Q: What does r2SCAN+rVV10 give for As2 Ba1 Sr2 (P-3m1)?
A: The density of states effective mass for electrons is 1.6 m_e, the Nc at 300 K is 4.9e+19 cm^-3, the energy offset of the second conduction band from the first is 1.16 eV, the mh is 1.7 m_e, the hole DOS mass mdh is 7.8 m_e and the effective density of states in the valence band at 300 K is 5.5e+20 cm^-3.

Task: estimate the r²SCAN result for La2 Mg1 O6 Si1 (R-3).
Answer: lowest optical phonon frequency at Γ (imaginary shown as negative) 45.23 cm^-1, mean high-frequency relative permittivity 4.362, zero-frequency electronic refractive index (directional average) 2.089 and birefringence (ne − no) -0.017

Task: estimate the r2SCAN+rVV10 result for Pd(NO3)2 (P21/c).
Answer: average Pd Bader charge 1.06 e, average N Bader charge 0.90 e and average O Bader charge -0.48 e

Task: estimate the r2SCAN+rVV10 with HSE06 band edges result for N on Se's site in Ga2TeSe2 (I41md) (remark: further charges may be stable).
Answer: ZPL (e⁻ capture at q = 0) 1.83 eV, relaxation energy E_rel (electron capture, initial charge 0) 0.50 eV, avg. phonon energy (e⁻ capture at q = 0) 32 meV, lower limit on the Huang–Rhys factor for electron capture by a center of charge 0 15.5, classical energy barrier to non-radiative electron capture by the defect in charge state 0 0.89 eV and peak photon energy emitted if electron capture by the 0 charge state is radiative 1.33 eV

Task: estimate the r2SCAN+rVV10 result for Sn1 Te5 (P2/m).
Answer: tin electric field gradient (Vzz) -3.66 ×10²¹ V/m² and Sn quadrupolar asymmetry parameter ηQ 0.49

Task: estimate the r²SCAN result for Ga1 Ni6 Zn1 (P4/mmm).
Answer: ΔEf -0.19 eV atom⁻¹

Q: What does r2SCAN+rVV10 give for Rb2TcI4Br2 (I4/mmm)?
A: The Br 4p electron count per atom (filled states) is 5.4 and the occupied Br 4p band center relative to the valence band maximum is -2.28 eV.

Q: What does r2SCAN+U+rVV10 shifted to the HSE06 gap give for Ag2 Cl4 Co1 (I-42m)?
A: The long-wavelength limit of the optical refractive index n∞ is 1.86, the high-frequency relative permittivity is 3.47, the RI at 589 nm is 1.90, the birefringence Δn at long wavelengths is 0.104, the double refraction for 589 nm light is 0.115 and the reciprocal dispersive power is 27.

Q: What does r2SCAN+rVV10 give for As2 F14 H2 Zn1 (P-1)?
A: The energy spacing of the two uppermost valence bands is 0.00 eV.

Q: What does SG4 give for Hf substituting for Zr in Sc3ZrGe2C2 (P3m1) (1 in 4)?
A: The electronic density of states near the Fermi level (within about 0.4 eV) is 0.298 states/eV per atom.

Task: estimate the r²SCAN result for V12Co3Ni (Pmmm).
Answer: V 3d electron count per atom (filled states) 4.0, band center ε_3d − EF of occupied V states -1.97 eV, Co 3d electron count per atom (filled states) 7.8, band center ε_3d − EF of occupied Co states -2.37 eV, Ni 3d electron count per atom (filled states) 8.7 and band center ε_3d − EF of occupied Ni states -2.86 eV

Task: estimate the r2SCAN+rVV10 result for F1 H3 O1 (Pnma).
Answer: ΔEf -1.36 eV atom⁻¹

Q: What does r²SCAN give for Ni4 Pt7 (P-1)?
A: The μ0M is 0.48 T and the spin polarization ratio at the Fermi level is -53 %.

Task: estimate the r²SCAN result for Cr6 Mn2 V1 (C2/m).
Answer: V 3d electron count per atom (filled states) 4.0, band center ε_3d − EF of occupied V states -1.74 eV, Cr 3d electron count per atom (filled states) 5.1, band center ε_3d − EF of occupied Cr states -2.28 eV, Mn 3d electron count per atom (filled states) 5.7 and band center ε_3d − EF of occupied Mn states -2.68 eV

Q: What does PBEsol give for C6 Nb2 Si3 W1 (P3m1) ([1-100] axis strained uniaxially by +1%)?
A: The V/N is 11.9 A^3/atom.

Task: estimate the HSE06 result for RhTeS2 (C2/m) (+1.6% biaxial strain in the (001) plane).
Answer: lowest optical phonon frequency at Γ (imaginary shown as negative) 23.48 cm^-1